Simulation summary

We ran HSE06 + spin-orbit coupling on conduction electrons in SrLaMgNbO6 (space group I-4) and found that its maximum PF/τ at 300 K is 24 ×10¹⁰ W/(m K² s), its maximum PF/τ at 600 K is 43 ×10¹⁰ W/(m K² s) and its maximum PF/τ at 900 K is 49 ×10¹⁰ W/(m K² s).

When YSc2GaC (space group P4/mmm) is calculated with DFT-r2SCAN, the yttrium 4d density of states at the Fermi energy per eV per yttrium atom is 0.11, the scandium 3d density of states at the Fermi energy per eV per scandium atom is 0.16, the gallium 4s density of states at the Fermi energy per eV per gallium atom is 0.001, the gallium 4p density of states at the Fermi energy per eV per gallium atom is 0.048 and the carbon 2p density of states at the Fermi energy per eV per carbon atom is 0.005.

We ran r²SCAN with HSE06 band edges on Sb incorporated on the Ge sublattice in Ag2GeS3 (space group Cmc2_1) (at the allowed chemical potentials that minimize its formation energy) and found that its formation energy (E_F = E_g/2) is 0.74 eV.

When the (10-11) surface of hexagonal WSi2 (space group P6222) (ending in 2 Si over Si, from the bulk band edges) is calculated with DFT-HSE06, the surface IP is 4.69 eV.

When Sr2Mg6Sn3 (space group P-62m) is calculated with DFT-r2SCAN, the strontium 4d density of states at the Fermi energy per eV per strontium atom is 0.47, the tin 5s density of states at the Fermi energy per eV per tin atom is 0.011 and the tin 5p density of states at the Fermi energy per eV per tin atom is 0.29.

We ran DFT-r2SCAN on MgAs2 (space group I4_122) and found that its average self-force constant of Mg is 76 N/m and its average self-force constant of As is 140 N/m.

We ran r²SCAN+U on Sr3Fe2NbO9 (space group P-3m1) (remark: has imaginary modes) and found that its lowest phonon frequency ω_min (imaginary shown as negative) is -88 cm^-1.

When Chevrel phase CeMo6S8 is calculated with DFT-r2SCAN, the E_F-referenced center of mass of the occupied S 3p partial DOS is -3.93 eV.

When ScPtAl (space group Pnma) is calculated with DFT-r2SCAN, the density ρ is 8.47 g/cm^3, the energy relative to competing phases is -94 meV per atom, the cohesive energy E_c is 5.67 eV/atom and the DOS at E_F is 0.43 per eV per atom.

When the AlGaN2(010) [Pmc2_1] [wurtzite (10-10)]/IrF3(10-11) [R-3c] interface is calculated with r²SCAN+rVV10 with HSE06 band edges, the valence band offset (AlGaN2 relative to IrF3) is -0.25 eV and the conduction band offset (AlGaN2 relative to IrF3) is 0.91 eV.

We ran DFT-r2SCAN on LaY2MgN (space group P4/mmm) and found that its ε_1 at 633 nm is 4.3 and its imaginary part of the relative permittivity at 633 nm is 18.

We ran PBEsol on HSE06 bands + spin-orbit coupling on GaAl3N2P2 (space group Pm) (+1.5% uniaxial strain along [001]) and found that its μ_n (directional avg., T = 300 K) is 873.7 cm²/(V s), its electron mobility along the stress direction at 300 K is 855.0 cm²/(V s), its average μ_e perpendicular to the stress direction at T = 300 K is 883.1 cm²/(V s), its hole mobility at 300 K averaged over x, y and z is 128.5 cm²/(V s), its hole mobility parallel to the applied stress at 300 K is 11.47 cm²/(V s) and its average hole mobility perpendicular to the stress at 300 K is 187.0 cm²/(V s).